DFT results

Compound & Space group & Functional & Result \\
\hline
rhombohedral Ca2PI & R-3m & DFT-PBEsol & elastic constant C33 57.05 GPa; elastic constant C44 20.81 GPa; Poisson's ratio (Hill) 0.240; longitudinal sound velocity v_l (polycrystalline) 4.424 km/s; transverse elastic wave velocity in the polycrystal 2.587 km/s; Debye temperature from elastic constants 279.1 K \\
MgAl2Se4 & I-4 & hybrid DFT (HSE06) & elastic constant C33 52.32 GPa; elastic constant C44 31.30 GPa; Poisson's ratio (Hill) 0.262; longitudinal sound velocity v_l (polycrystalline) 4.192 km/s; transverse elastic wave velocity in the polycrystal 2.381 km/s; Debye temperature from elastic constants 267.5 K \\
hexagonal YZn2Al & P63/mmc & DFT (r2SCAN) & elastic constant C33 88.89 GPa; elastic constant C44 62.09 GPa; Poisson's ratio (Hill) 0.252; longitudinal sound velocity v_l (polycrystalline) 5.066 km/s; transverse elastic wave velocity in the polycrystal 2.917 km/s; Debye temperature from elastic constants 362.4 K \\
trigonal WNbS2Se2 & P3m1 & rVV10 & elastic constant C33 60.12 GPa; elastic constant C44 10.24 GPa; Poisson's ratio (Hill) 0.269 \\